Simulation summary

Calculations on a potassium (110) coating on Si-terminated 312 MAX-structured titanium silicon carbide (0001) with r²SCAN+rVV10 yield a work of separation of 1.28 J/m², a work of adhesion (at most twice the metal's surface energy) of 0.265 J/m², a contact angle of 0 degrees and a spacing of 2.24 Å.
Calculations on a CuAl (001)/Sb2Te (0001) junction with r²SCAN+rVV10 yield a work of separation of 1.12 J/m², a shortest distance across of 2.46 Å and a contact potential of 0.10 eV.